First-principles data

formula  symmetry  functional  result
BiTaSe4  Cmmm  PBEsol  unit cell volume 330.1 Å³; number of atoms in the cell 12
Li1 Na1 O6 Sb2  R3  r2SCAN  unit cell volume (hexagonal axes, 30 atoms) 328.8 Å³; volume per atom 10.96 Å³
Ca15 O16 Ru1  Im-3m  r2SCAN  unit cell volume 858.9 Å³; number of formula units Z 2; volume per atom 13.42 Å³
Ca3 Ga8 Pt3  C2/m  r2SCAN  unit cell volume 513.8 Å³; number of formula units Z 2; volume per atom 18.35 Å³
Li5 Sb1  P6/mmm  PBE  unit cell volume (Z = 1) 105.4 Å³
Cu2 Ge1 S3  P31m  SOGGA  unit cell volume (Z = 2) 214.6 Å³
GdGaAl4  P6322  PBE+U  unit cell volume (Z = 4) 455.3 Å³
N2 Na1 P1  Fd-3m  MACE-MPA-0 (machine-learned potential)  unit cell volume (32 atoms) 414.0 Å³
Ge1 Ru1 Si1 Y2  C2/m  r2SCAN  unit cell volume (Z = 4) 402.6 Å³
Au1 Rh1 Se2  P6_3/mmc  LC-ωPBE  unit cell volume (Z = 2) 169.5 Å³
Cr1 O6 Ti2  P4_2/mnm  r²SCAN+U  unit cell volume 182.2 Å³; number of formula units Z 2
Cr1 Nb10 Re1  I4/mmm  PBEsol  unit cell volume (Z = 2) 400.8 Å³
B4 Ta2 V3  P-6m2  r2SCAN  unit cell volume (Z = 2) 189.0 Å³
Ge5 Rh3 Y2  Ibam  r2SCAN  unit cell volume 709.2 Å³; number of atoms in the cell 40
SrAl2Si2  P-3m1  optB86b-vdW  unit cell volume 112.3 Å³; number of atoms in the cell 5
Ge1 O4 Ti1  I-4  vdW-DF2  unit cell volume (Z = 2) 250.4 Å³; volume per atom 20.87 Å³
Be4 Cd1 Te5  I-4m2  r²SCAN+rVV10  unit cell volume 491.4 Å³; number of atoms in the cell 20
CdSiP2 chalcopyrite  -  SevenNet-0 (machine-learned potential)  unit cell volume (16 atoms) 346.8 Å³
LuCu2Si2  I4/mmm  rev-vdW-DF2  unit cell volume (Z = 2) 151.5 Å³
CuAgGe2N2O2  Pm  r²SCAN+D3(BJ)-ATM  unit cell volume 110.1 Å³; number of atoms in the cell 8
Cs1 S3  P-1  PBE  unit cell volume (Z = 4) 551.5 Å³
Cl6 In1 Y1  C2/c  MACE-MPA-0+D3(BJ) (machine-learned potential)  unit cell volume (32 atoms) 916.2 Å³; volume per atom 28.63 Å³
Ga2Te5  C2/m  HSE06+D3  unit cell volume 455.9 Å³; number of atoms in the cell 14
BaCo2F6  P-31m  HSE06  unit cell volume 142.5 Å³; number of formula units Z 1
ordered Sn0.5Si0.5O2  I4_1md  PBE  unit cell volume (24 atoms) 248.5 Å³
C2 Si3 Ta2 Zr4  C2  MACE-MPA-0 (machine-learned potential)  unit cell volume (22 atoms) 371.1 Å³
LaScBiAlO6  R3  PET-OMAD-S (machine-learned potential)  unit cell volume (hexagonal axes, Z = 3) 389.7 Å³
Al3 B1 P4  P-4m2  PET-OMAD-S (machine-learned potential)  unit cell volume 144.1 Å³; number of formula units Z 1
CuAu-ordered AlGaAs2  P-4m2  r2SCAN  unit cell volume 91.31 Å³; number of formula units Z 1
Ni5 Sb1  Cmmm  PET-OMat-S (machine-learned potential)  unit cell volume 145.6 Å³; number of formula units Z 2; volume per atom 12.14 Å³
Al1 Ga1 Ni8 Sb2 Zr4  C2/m  r²SCAN+rVV10  unit cell volume 480.3 Å³; number of formula units Z 2
Ag2 Cu1 Rb1 S2  I4/mmm  MACE-MPA-0 (machine-learned potential)  unit cell volume (Z = 2) 301.2 Å³; volume per atom 25.10 Å³